compound & symmetry & theory & net moment [μB/formula unit] \\
\hline
Y2Pt & Pnma & DFT-r2SCAN & 0.00 \\